We ran PET-OMAD-S (machine-learned potential) on Ni2La2O7 (space group Fd-3m) and found that its shear modulus (Hill average) is 44.30 GPa, its Young's modulus (Hill average) is 120.1 GPa, its elastic constant C11 is 201.2 GPa, its elastic constant C12 is 107.3 GPa, its elastic constant C44 is 42.62 GPa and its Poisson's ratio (Hill average) is 0.356.

When KGeSb (space group R3m) is calculated with PET-OMat-S (machine-learned potential), the shear modulus (Hill average) is 15.29 GPa, the Young's modulus (Hill average) is 37.96 GPa, the elastic constant C11 is 51.39 GPa, the elastic constant C12 is 14.24 GPa, the elastic constant C13 is 12.41 GPa and the elastic constant C33 is 40.70 GPa.

When AlGaB2As4 (space group Amm2) is calculated with PET-OMAD-S (machine-learned potential), the shear modulus (Hill average) is 54.65 GPa, the Young's modulus (Hill average) is 136.8 GPa, the Poisson's ratio (Hill average) is 0.251, the Vickers hardness (empirical estimate) is 8.253 GPa, the longitudinal speed of sound in a polycrystal is 5.829 km/s and the transverse speed of sound in a polycrystal is 3.360 km/s.

When ZnMgSb2O7 (space group C2) is calculated with PBEsol, the shear modulus (Hill average) is 25.82 GPa, the Young's modulus (Hill average) is 69.53 GPa, the highest zone-centre vibration of the computed cell is 879.6 cm⁻¹, the energy of mixing from Mg2Sb2O7 and Zn2Sb2O7 in the C2/m structure is 1.925 meV/atom, the Poisson's ratio (Hill average) is 0.347 and the longitudinal speed of sound in a polycrystal is 4.774 km/s.

We ran MACE-MPA-0 (machine-learned potential) on VTiK4F10 (space group C2/m) and found that its shear modulus (Hill average) is 17.12 GPa, its Young's modulus (Hill average) is 43.86 GPa, its Poisson's ratio (Hill average) is 0.281, its longitudinal speed of sound in a polycrystal is 4.676 km/s, its transverse speed of sound in a polycrystal is 2.582 km/s and its elastic Debye temperature is 326.9 K.

When Sr2HfSe4 (space group I4/mmm) is calculated with MACE-MPA-0 (machine-learned potential), the shear modulus (Hill average) is 21.51 GPa, the Young's modulus (Hill average) is 56.79 GPa, the elastic constant C11 is 101.6 GPa, the elastic constant C12 is 20.82 GPa, the elastic constant C13 is 33.59 GPa and the elastic constant C33 is 93.75 GPa.

When AlNaCs2Br6 (space group Fm-3m) is calculated with PET-OMat-S (machine-learned potential), the shear modulus (Hill average) is 8.65 GPa, the Young's modulus (Hill average) is 21.91 GPa, the elastic constant C11 is 27.67 GPa, the elastic constant C12 is 9.62 GPa, the elastic constant C44 is 8.41 GPa and the Poisson's ratio (Hill average) is 0.266.

When InZnY (space group P-62m) is calculated with PET-MAD-S 1.6 (machine-learned potential), the shear modulus (Hill average) is 41.33 GPa, the Young's modulus (Hill average) is 102.9 GPa, the energy relative to the C2/m structure is 54.86 meV/atom, the Poisson's ratio (Hill average) is 0.244, the longitudinal speed of sound in a polycrystal is 4.296 km/s and the transverse speed of sound in a polycrystal is 2.499 km/s.

When PbSrTeO6 (space group P312) (in the unit cell of SrSnTeO6) is calculated with r²SCAN, the shear modulus (Hill average) is 41.55 GPa, the Young's modulus (Hill average) is 111.1 GPa, the elastic constant C11 is 222.9 GPa, the elastic constant C12 is 138.0 GPa and the elastic constant C13 is 72.25 GPa.

We ran MACE-MPA-0 (machine-learned potential) on RePd6Au2 (space group C2/m) and found that its shear modulus (Hill average) is 61.49 GPa, its Young's modulus (Hill average) is 165.3 GPa, its Poisson's ratio (Hill average) is 0.344, its longitudinal speed of sound in a polycrystal is 4.262 km/s, its transverse speed of sound in a polycrystal is 2.079 km/s and its elastic Debye temperature is 277.1 K.

We ran EAM (force field) on Al3NiW2 (space group R-3m) (remark: doubtful: it relaxed to a cell whose proportions differ from the given one's by over 8%) and found that its shear modulus (Hill average) is 59.46 GPa, its Young's modulus (Hill average) is 160.4 GPa, its elastic constant C11 is 252.8 GPa, its elastic constant C12 is 137.0 GPa, its elastic constant C13 is 134.2 GPa and its elastic constant C33 is 272.4 GPa.

When PtSnTiSe6 (space group P3m1) is calculated with HSE06+D3(BJ), the shear modulus (Hill average) is 30.35 GPa, the Young's modulus (Hill average) is 75.39 GPa, the elastic constant C11 is 147.0 GPa, the elastic constant C12 is 41.17 GPa, the elastic constant C13 is 24.20 GPa and the elastic constant C33 is 44.55 GPa.

When Rb2InAlS4 (space group P2/m) is calculated with SevenNet-l3i5 (machine-learned potential), the shear modulus (Hill average) is 23.95 GPa, the Young's modulus (Hill average) is 61.76 GPa, the Poisson's ratio (Hill average) is 0.289, the longitudinal speed of sound in a polycrystal is 4.609 km/s, the transverse speed of sound in a polycrystal is 2.509 km/s and the elastic Debye temperature is 288.6 K.

We ran MACE-MPA-0 (machine-learned potential) on ZnNiLa2 (space group R3m) (remark: doubtful: it relaxed to a cell whose proportions differ from the given one's by over 8%) and found that its shear modulus (Hill average) is 16.24 GPa, its Young's modulus (Hill average) is 43.01 GPa, its elastic constant C11 is 74.84 GPa, its elastic constant C12 is 42.77 GPa, its elastic constant C13 is 28.04 GPa and its elastic constant C33 is 43.37 GPa.

When SiSe2 (space group P-3m1) is calculated with PBEsol+D3(BJ), the shear modulus (Hill average) is 36.34 GPa, the Young's modulus (Hill average) is 89.03 GPa, the elastic constant C11 is 177.6 GPa, the elastic constant C12 is 41.99 GPa and the elastic constant C13 is 18.07 GPa.

When PtBa2NaO6 (space group P4/mmm) is calculated with SevenNet-0 (machine-learned potential), the shear modulus (Hill average) is 31.55 GPa, the Young's modulus (Hill average) is 85.09 GPa, the elastic constant C11 is 154.4 GPa, the elastic constant C12 is 46.20 GPa, the elastic constant C13 is 69.67 GPa and the elastic constant C33 is 168.5 GPa.

When InCuCl4 (space group I-4) is calculated with PBEsol, the shear modulus (Hill average) is 4.29 GPa, the Young's modulus (Hill average) is 10.10 GPa, the elastic constant C11 is 7.72 GPa, the elastic constant C12 is 0.98 GPa and the elastic constant C13 is 5.92 GPa.

When Zr2BiKO6 (space group R3) is calculated with PET-MAD-S 1.6 (machine-learned potential), the shear modulus (Hill average) is 65.08 GPa, the Young's modulus (Hill average) is 161.3 GPa, the elastic constant C11 is 209.6 GPa, the elastic constant C12 is 78.55 GPa, the elastic constant C13 is 50.12 GPa and the elastic constant C33 is 164.8 GPa.

When GePbCSn (space group P-4m2) is calculated with MACE-MPA-0 (machine-learned potential), the shear modulus (Hill average) is 20.37 GPa, the Young's modulus (Hill average) is 54.73 GPa, the elastic constant C11 is 85.41 GPa, the elastic constant C12 is 34.10 GPa, the elastic constant C13 is 50.15 GPa and the elastic constant C33 is 86.93 GPa.

When ordered InTe0.5Se0.5 (space group P3m1) is calculated with rev-vdW-DF2, the shear modulus (Hill average) is 13.44 GPa, the Young's modulus (Hill average) is 34.00 GPa, the elastic constant C11 is 53.91 GPa, the elastic constant C12 is 18.05 GPa, the elastic constant C13 is 13.27 GPa and the elastic constant C33 is 30.06 GPa.

When BiAcK2S4 (space group P2/m) is calculated with PET-MAD-S 1.6 (machine-learned potential), the shear modulus (Hill average) is 22.80 GPa, the Young's modulus (Hill average) is 56.64 GPa, the Poisson's ratio (Hill average) is 0.242, the longitudinal speed of sound in a polycrystal is 3.824 km/s, the transverse speed of sound in a polycrystal is 2.231 km/s and the elastic Debye temperature is 239.5 K.

We ran MACE-MPA-0+D3(BJ) (machine-learned potential) on Ba3P2O2Te6 (space group P-3m1) and found that its shear modulus (Hill average) is 5.28 GPa, its Young's modulus (Hill average) is 14.94 GPa, its elastic constant C11 is 27.98 GPa, its elastic constant C12 is 25.35 GPa, its elastic constant C13 is 22.76 GPa and its elastic constant C33 is 86.25 GPa.

We ran MACE-MPA-0 (machine-learned potential) on TiYO (space group P4/nmm) and found that its shear modulus (Hill average) is 54.97 GPa, its Young's modulus (Hill average) is 142.2 GPa, its elastic constant C11 is 196.9 GPa, its elastic constant C12 is 108.6 GPa, its elastic constant C13 is 68.77 GPa and its elastic constant C33 is 160.8 GPa.

When PbY2 (space group P4/nmm) (in the unit cell of Y2Sb) is calculated with PET-MAD-S 1.6 (machine-learned potential), the shear modulus (Hill average) is 35.23 GPa, the Young's modulus (Hill average) is 89.67 GPa, the elastic constant C11 is 97.96 GPa, the elastic constant C12 is 53.28 GPa, the elastic constant C13 is 34.39 GPa and the elastic constant C33 is 156.1 GPa.

When SnAu3Ag2 (space group P1) is calculated with MACE-MPA-0 (machine-learned potential), the shear modulus (Hill average) is 16.17 GPa, the Young's modulus (Hill average) is 45.71 GPa, the highest zone-centre vibration of the computed cell is 129.5 cm⁻¹, the energy of mixing from Au5Sn and Ag5Sn in the R32 structure is -37.33 meV/atom, the Poisson's ratio (Hill average) is 0.413 and the longitudinal speed of sound in a polycrystal is 2.848 km/s.

We ran PET-OMat-S (machine-learned potential) on NbZrRuN2 (space group R3m) and found that its shear modulus (Hill average) is 73.22 GPa, its Young's modulus (Hill average) is 199.2 GPa, its elastic constant C11 is 351.7 GPa, its elastic constant C12 is 193.5 GPa, its elastic constant C13 is 170.0 GPa and its elastic constant C33 is 369.8 GPa.

When SnSrC (space group P4/nmm) is calculated with PET-OMAD-S (machine-learned potential), the shear modulus (Hill average) is 32.76 GPa, the Young's modulus (Hill average) is 79.95 GPa, the elastic constant C11 is 82.84 GPa, the elastic constant C12 is 30.25 GPa, the elastic constant C13 is 22.90 GPa and the elastic constant C33 is 112.8 GPa.

We ran PET-OMat-S (machine-learned potential) on UCaSi4 (space group I-4m2) (1/1 SL) and found that its shear modulus (Hill average) is 41.82 GPa, its Young's modulus (Hill average) is 107.7 GPa, its highest zone-centre vibration of the computed cell is 459.9 cm⁻¹, its Poisson's ratio (Hill average) is 0.288, its longitudinal speed of sound in a polycrystal is 4.953 km/s and its transverse speed of sound in a polycrystal is 2.704 km/s.

We ran PET-OMat-S (machine-learned potential) on Al3Ni2W (space group P4/mmm) and found that its shear modulus (Hill average) is 66.42 GPa, its Young's modulus (Hill average) is 176.6 GPa, its elastic constant C11 is 260.7 GPa, its elastic constant C12 is 112.8 GPa, its elastic constant C13 is 157.8 GPa and its elastic constant C33 is 183.9 GPa.

When MgV2Cl6 (space group C2/m) is calculated with MACE-MPA-0+D3(BJ) (machine-learned potential) (remark: not the ground state), the shear modulus (Hill average) is 13.27 GPa, the Young's modulus (Hill average) is 34.09 GPa and the Poisson's ratio (Hill average) is 0.285.

When FeAsP (space group P2/m) is calculated with PBEsol, the shear modulus (Hill average) is 140.3 GPa, the Young's modulus (Hill average) is 333.5 GPa, the Poisson's ratio (Hill average) is 0.188, the longitudinal speed of sound in a polycrystal is 7.428 km/s and the transverse speed of sound in a polycrystal is 4.603 km/s.

When SnB2Te4 (space group I422) is calculated with PET-OMat-S (machine-learned potential), the shear modulus (Hill average) is 12.05 GPa, the Young's modulus (Hill average) is 32.55 GPa, the elastic constant C11 is 51.21 GPa, the elastic constant C12 is 33.50 GPa, the elastic constant C13 is 14.14 GPa and the elastic constant C33 is 105.4 GPa.